r2SCAN+D3(BJ) predicts that InS₃Sb [P3m1] has a volume of the unit cell of 117.0 Å³ and a number of atoms in the cell of 5.